Formula & Symmetry & Method & Result \\
\hline
Ni3Ru2Al6 & I4/mmm & r2SCAN & unit-cell volume (22 atoms) 278.3 Å³; volume per atom 12.65 Å³ \\
FeIn4Si5 & #156 & r2SCAN & unit-cell volume (Z = 8) 1686 Å³ \\
Ca3Al2O6 & I4/mmm & r2SCAN & unit-cell volume 252.3 Å³; number of atoms in the cell 22; volume per atom 11.47 Å³ \\
PbHfO3 (lead hafnium oxide) & #99 & r2SCAN+rVV10 & unit-cell volume (Z = 1) 70.75 Å³ \\
Sc4GeTe4 & #72 & r2SCAN+rVV10 & unit-cell volume 934.6 Å³; number of formula units Z 4 \\
KNaPuCl6 & #163 & r2SCAN+U & unit-cell volume (18 atoms) 572.4 Å³; volume per atom 31.80 Å³ \\
ScNbC2 & #166 & PET-OMat-S (machine-learned potential) & unit-cell volume (hexagonal axes) 142.7 Å³; number of atoms in the cell 12 \\
Ti3S2Se2Te2 & #156 & r2SCAN+D3(BJ) & unit-cell volume 209.2 Å³; number of atoms in the cell 9 \\